DFT (r2SCAN) run on WGa (space group C2/m) finished: cell volume (Z = 76) = 2763 Å³
DFT (PBEsol) run on trigonal Cd6SeTe5 (space group #156) finished: cell volume (Z = 1) = 399.4 Å³, volume per atom = 33.28 Å³
SevenNet-l3i5 (machine-learned potential) run on orthorhombic Au5PdSn2 (space group #25) (remark: doubtful: it relaxed to a cell whose proportions differ from the given one's by over 8%) finished: cell volume = 155.0 Å³, number of atoms in the cell = 8
PET-OMat-S (machine-learned potential) run on tetragonal Be2Hg2MgTe5 (space group #119) finished: cell volume (20 atoms) = 603.7 Å³
DFT-LDA run on In2NbS2 (space group R3m) finished: cell volume (hexagonal axes) = 311.8 Å³, number of formula units Z = 3
r2SCAN+rVV10 run on trigonal Cl2Si3Th4 (space group #164) finished: cell volume = 251.6 Å³, number of formula units Z = 1, volume per atom = 27.96 Å³
DFT (PBEsol) run on CuScNF (space group P3m1) finished: cell volume = 57.81 Å³, number of formula units Z = 1
DFT (r2SCAN) run on rhombohedral Ba6Ni5O15 (space group #155) finished: cell volume (hexagonal axes, 78 atoms) = 1087 Å³
r2SCAN+rVV10 run on rhombohedral Hf2PSe2 (space group #166) finished: cell volume (hexagonal axes, Z = 3) = 328.4 Å³, volume per atom = 21.89 Å³
HSE06+D3 run on tetragonal Al2As2GaRbTe2 (space group #119) finished: cell volume (Z = 2) = 432.8 Å³
r2SCAN+rVV10 run on tetragonal Au2Zr (space group #139) finished: cell volume (6 atoms) = 111.1 Å³
r2SCAN+rVV10 run on tetragonal In2SSn (space group #122) finished: cell volume = 489.6 Å³, number of atoms in the cell = 16, volume per atom = 30.60 Å³
N12 run on trigonal C3TiVW (space group #156) finished: cell volume = 56.55 Å³, number of formula units Z = 1, volume per atom = 9.425 Å³
DFT (PBEsol) run on trigonal Hg3SSe5Zn3 (space group #156) finished: cell volume (Z = 1) = 300.4 Å³
DFT (PBEsol) run on rhombohedral As3GaIn4P2 (space group #160) finished: cell volume (hexagonal axes) = 780.5 Å³, number of atoms in the cell = 30
PET-OMAD-S (machine-learned potential) run on khatyrkite (Al2Cu) finished: cell volume = 173.5 Å³, number of atoms in the cell = 12
MACE-MPA-0+D3(BJ) (machine-learned potential) run on monoclinic Al3InN4 (space group #6) finished: cell volume (8 atoms) = 92.96 Å³
DFT (r2SCAN) run on Pd4Sn3Si (space group Pm) finished: cell volume = 147.0 Å³, number of atoms in the cell = 8, volume per atom = 18.37 Å³
DFT (PBEsol) run on rhombohedral Pd2Te3 (space group #148) finished: cell volume (hexagonal axes, Z = 6) = 700.9 Å³
MACE-MPA-0 (machine-learned potential) run on hexagonal Au5Ca (space group #191) finished: cell volume (6 atoms) = 128.3 Å³
PET-MAD-S 1.6 (machine-learned potential) run on tetragonal Cl6CsIrRb2 (space group #87) finished: cell volume (20 atoms) = 648.7 Å³
MACE-MPA-0 (machine-learned potential) run on tetragonal HfNbO6Sr2 (space group #123) finished: cell volume = 139.3 Å³, number of formula units Z = 1, volume per atom = 13.93 Å³
AM05 run on tetragonal ScZr3 (space group #123) finished: cell volume = 90.27 Å³, number of formula units Z = 1, volume per atom = 22.57 Å³
r2SCANh run on Cu14Hg6In14BPS34 (space group P1) finished: cell volume = 1511 Å³, number of atoms in the cell = 70